DFT results

crystal, space group, method, result
neodymium sesquisulfide (Nd2S3), "Pnma, orthorhombic", DFT (r2SCAN), unit-cell volume 477.8 Å³; number of atoms in the cell 20
Nb4ScB6P2, "P-6m2, hexagonal", DFT (r2SCAN), unit-cell volume (13 atoms) 147.3 Å³
B20 AlPt, -, EAM (force field), unit-cell volume (Z = 4) 122.5 Å³
Zr2HSe, "P4/nmm, tetragonal", r²SCAN+rVV10, unit-cell volume 132.3 Å³; number of formula units Z 2
CaAl2ZrO6, P4/mmm, AM05, unit-cell volume (10 atoms) 97.31 Å³
Ge2STe, I-42d, PET-OMAD-S (machine-learned potential), unit-cell volume 391.9 Å³; number of formula units Z 4
PtTe, "R3m, rhombohedral", MACE-MPA-0 (machine-learned potential), "unit-cell volume (hexagonal axes, Z = 9) 421.2 Å³; volume per atom 23.40 Å³"
Th2Cu3K3S7, "Cmcm, orthorhombic", hybrid DFT (HSE06), unit-cell volume 1441 Å³; number of atoms in the cell 60
HfZrPtS6, P3m1, PET-OMAD-S+D3(BJ) (machine-learned potential), unit-cell volume 170.7 Å³; number of formula units Z 1
Al2MgSiAs4, "I-4, tetragonal", hybrid DFT (HSE06), unit-cell volume (Z = 2) 370.6 Å³; volume per atom 23.16 Å³
Al2GaInSeS5, "Pm, monoclinic", PET-OMat-S (machine-learned potential), unit-cell volume 248.5 Å³; number of formula units Z 1
LiAlS2, I-42d, DFT-PBE, unit-cell volume 324.0 Å³; number of formula units Z 4
V2ZrTiN4, "P3m1, trigonal", hybrid DFT (HSE06), unit-cell volume (8 atoms) 90.24 Å³; volume per atom 11.28 Å³
HgPbSSe, "R3m, rhombohedral", DFT-PBEsol, unit-cell volume (hexagonal axes) 374.8 Å³; number of formula units Z 3; volume per atom 31.23 Å³
VWTa2C4, "Amm2, orthorhombic", optB88-vdW, unit-cell volume (Z = 2) 174.0 Å³
W3Ta, "P4/nmm, tetragonal", DFT (r2SCAN), unit-cell volume (8 atoms) 130.7 Å³
Ga3Al3As5Sb, Cm, DFT-PBE, unit-cell volume 594.6 Å³; number of atoms in the cell 24
caesium hafnium iodide (Cs2HfI6), "Fm-3m, cubic", DFT-PBEsol, unit-cell volume (Z = 4) 1531 Å³; volume per atom 42.52 Å³
NbSrNO2, "Ima2, orthorhombic", hybrid DFT (HSE06), unit-cell volume (20 atoms) 267.2 Å³
Al2GaBN4, "Pm, monoclinic", PET-OMat-S (machine-learned potential), unit-cell volume 77.46 Å³; number of atoms in the cell 8; volume per atom 9.683 Å³
Al2Pt3Th, "P6/mmm, hexagonal", r²SCAN+rVV10, unit-cell volume (Z = 1) 106.4 Å³
Cs2NaTaSe4, I-42m, MACE-MPA-0+D3(BJ) (machine-learned potential), unit-cell volume 543.2 Å³; number of formula units Z 2
IrFeVTa5, "Pmm2, orthorhombic", PET-OMat-S (machine-learned potential), unit-cell volume (Z = 1) 130.5 Å³
SnNi2Ag, "P4/mmm, tetragonal", PET-OMat-S (machine-learned potential), unit-cell volume 59.16 Å³; number of formula units Z 1